{"compound": "zinc-blende GeSn", "method": "r2SCAN", "shear elastic modulus [GPa]": 36, "modulus of elasticity in tension [GPa]": 89}